Computed values

Task: estimate the r2SCAN+rVV10 result for Cs2VTe3 in Cmcm.
Answer: energy above the convex hull 14 meV per atom, cohesive energy 3.27 eV atom⁻¹, volumetric mass density 4.75 g/cc and energy of formation including the spin-orbit interaction -0.937 eV atom⁻¹

Task: estimate the r2SCAN+rVV10 result for Sb₂CNH₃F₁₄ in P2₁/m.
Answer: energy above the convex hull 18 meV per atom, cohesive energy 3.83 eV atom⁻¹, volumetric mass density 3.49 g/cc and energy of formation including the spin-orbit interaction -2.042 eV atom⁻¹

Q: What does r2SCAN+U give for Ni1 O6 Sb1 Sn1 in C2/c?
A: The energy above the convex hull is 207 meV per atom, the volumetric mass density is 6.34 g/cc and the energy of formation including the spin-orbit interaction is -1.390 eV atom⁻¹.

Q: What does r2SCAN meta-GGA give for CuRhSnSe4 in Imma?
A: The energy above the convex hull is 0.0 meV per atom, the cohesive energy is 3.72 eV atom⁻¹, the volumetric mass density is 6.56 g/cc and the energy of formation including the spin-orbit interaction is -0.474 eV atom⁻¹.

Task: estimate the r2SCAN+rVV10 result for Nd2 Rb2 Se6 Zr1 in C2/m (remark: 4f levels left out).
Answer: energy above the convex hull 21 meV per atom and volumetric mass density 4.71 g/cc

Task: estimate the r2SCAN meta-GGA result for Al(SeO4)F in C2/c.
Answer: energy above the convex hull 0.0 meV per atom, cohesive energy 4.52 eV atom⁻¹ and volumetric mass density 3.74 g/cc

Q: What does r2SCAN+rVV10 give for C₁₅H₁₄N₂ in Fdd2?
A: The energy above the convex hull is 178 meV per atom, the cohesive energy is 5.09 eV atom⁻¹ and the volumetric mass density is 1.35 g/cc.

Task: estimate the r2SCAN meta-GGA result for F3 In1 in Pnma.
Answer: energy above the convex hull 20 meV per atom, cohesive energy 4.04 eV atom⁻¹ and volumetric mass density 6.24 g/cc
Experiment gives F3 In1 (R-3c) a cohesive energy of 4.31 eV per atom (heats of formation). Experiment gives F3 In1 (hexagonal, R-3c) a density of 4.39 g/cm³ (298 K).

Q: What does r2SCAN+rVV10 give for C₇H₃CdNO₄ in P2₁/c?
A: The energy above the convex hull is 211 meV per atom, the cohesive energy is 5.43 eV atom⁻¹ and the volumetric mass density is 2.78 g/cc.

Task: estimate the r2SCAN+rVV10 result for Ca2Mg(NO3)6·12H2O in R-3.
Answer: energy above the convex hull 0.0 meV per atom, cohesive energy 3.91 eV atom⁻¹ and volumetric mass density 1.97 g/cc

Task: estimate the r2SCAN meta-GGA result for F5 Rb2 Zn1 in P4/mmm.
Answer: energy above the convex hull 0.0 meV per atom, cohesive energy 3.47 eV atom⁻¹ and volumetric mass density 3.75 g/cc

Q: What does r2SCAN+rVV10 give for Bi1 Cs2 Rb1 in P6₃/mmc?
A: The energy above the convex hull is 15 meV per atom, the cohesive energy is 1.75 eV atom⁻¹, the volumetric mass density is 4.31 g/cc and the energy of formation including the spin-orbit interaction is -0.515 eV atom⁻¹.

Task: estimate the r2SCAN meta-GGA result for Ba1 F8 Hg2 in I422.
Answer: energy above the convex hull 18 meV per atom, cohesive energy 2.97 eV atom⁻¹, volumetric mass density 5.73 g/cc and energy of formation including the spin-orbit interaction -2.070 eV atom⁻¹

Q: What does r2SCAN meta-GGA give for In3 Na3 O8 Sn1 in R3̄m?
A: The energy above the convex hull is 21 meV per atom, the cohesive energy is 4.29 eV atom⁻¹, the volumetric mass density is 5.54 g/cc and the energy of formation including the spin-orbit interaction is -1.864 eV atom⁻¹.

Q: What does r2SCAN meta-GGA give for Ag3 F1 S1 in P2₁/c?
A: The energy above the convex hull is 7 meV per atom, the cohesive energy is 3.04 eV atom⁻¹ and the volumetric mass density is 7.19 g/cc.

Q: What does r2SCAN+rVV10 give for Cs2 Np2 S6 Zn1 in C2/m?
A: The energy above the convex hull is 71 meV per atom, the cohesive energy is 4.42 eV atom⁻¹, the volumetric mass density is 4.99 g/cc and the energy of formation including the spin-orbit interaction is -1.549 eV atom⁻¹.

Task: estimate the r2SCAN+rVV10 result for Cs2Rb3KH6 in C2/m.
Answer: energy above the convex hull 13 meV per atom, cohesive energy 1.86 eV atom⁻¹ and volumetric mass density 2.88 g/cc

Q: What does r2SCAN+U give for NaTiVCl6 in C2/c?
A: The energy above the convex hull is 0.0 meV per atom and the volumetric mass density is 2.61 g/cc.

Task: estimate the r2SCAN+rVV10 result for Bi5 P2 Sr12 in C2/m.
Answer: energy above the convex hull 117 meV per atom, cohesive energy 3.29 eV atom⁻¹, volumetric mass density 4.46 g/cc and energy of formation including the spin-orbit interaction -1.003 eV atom⁻¹

Q: What does r2SCAN meta-GGA give for F8 Hg1 In1 Li2 in I4̄m2?
A: The energy above the convex hull is 43 meV per atom, the cohesive energy is 3.48 eV atom⁻¹, the volumetric mass density is 5.25 g/cc and the energy of formation including the spin-orbit interaction is -2.394 eV atom⁻¹.

Task: estimate the r2SCAN+U result for Cr1 Li1 O4 V1 in Imma.
Answer: energy above the convex hull 23 meV per atom and volumetric mass density 4.10 g/cc

Task: estimate the r2SCAN+rVV10 result for F1 H1 O3 S1 in P2₁2₁2₁.
Answer: energy above the convex hull 0.0 meV per atom, cohesive energy 3.90 eV atom⁻¹ and volumetric mass density 2.34 g/cc

Task: estimate the r2SCAN meta-GGA result for berlinite-type GaPO₄.
Answer: energy above the convex hull 0.0 meV per atom, cohesive energy 5.24 eV atom⁻¹ and volumetric mass density 3.55 g/cc
Experimentally, it has a density of 3570 kg/m³, or 3.57 g/cm³.

Task: estimate the r2SCAN+rVV10 result for C₁₁H₆Cl₂FN in P1̄.
Answer: energy above the convex hull 305 meV per atom, cohesive energy 5.22 eV atom⁻¹ and volumetric mass density 1.70 g/cc

Q: What does r2SCAN+rVV10 give for Rb3Sc2NpS6 in C2/m?
A: The energy above the convex hull is 14 meV per atom, the cohesive energy is 4.83 eV atom⁻¹, the volumetric mass density is 4.20 g/cc and the energy of formation including the spin-orbit interaction is -1.962 eV atom⁻¹.

Q: What does r2SCAN+U give for C1 Mn1 Na2 O7 S1 in P2₁/m?
A: The energy above the convex hull is 56 meV per atom and the volumetric mass density is 2.66 g/cc.

Task: estimate the r2SCAN+rVV10 result for N2 O14 S3 in Cc.
Answer: energy above the convex hull 0.0 meV per atom, cohesive energy 3.95 eV atom⁻¹ and volumetric mass density 2.32 g/cc

Task: estimate the r2SCAN+U+rVV10 result for Cs3 I9 Mo2 in P6₃/mmc.
Answer: energy above the convex hull 0.0 meV per atom, volumetric mass density 4.94 g/cc and energy of formation including the spin-orbit interaction -1.070 eV atom⁻¹

Q: What does r2SCAN+rVV10 give for C18H22N4O4 in P-1?
A: The energy above the convex hull is 196 meV per atom, the cohesive energy is 4.81 eV atom⁻¹ and the volumetric mass density is 1.44 g/cc.

Task: estimate the r2SCAN+rVV10 result for (H3O)BF4 in P-1.
Answer: energy above the convex hull 0.0 meV per atom, cohesive energy 4.36 eV atom⁻¹ and volumetric mass density 2.27 g/cc

Q: What does r2SCAN+rVV10 give for S2 Si1 in C2?
A: The energy above the convex hull is 75 meV per atom, the cohesive energy is 4.33 eV atom⁻¹ and the volumetric mass density is 2.01 g/cc.
In experiments on S2 Si1 (Ibam), the cohesive energy is 4.21 eV per atom (heats of formation). In experiments on S2 Si1 (orthorhombic, Ibam), the density is 2.02 g/cm³.

Q: What does r2SCAN meta-GGA give for NaCaZnScSi4O12 in C2?
A: The energy above the convex hull is 4 meV per atom, the cohesive energy is 6.09 eV atom⁻¹ and the volumetric mass density is 3.54 g/cc.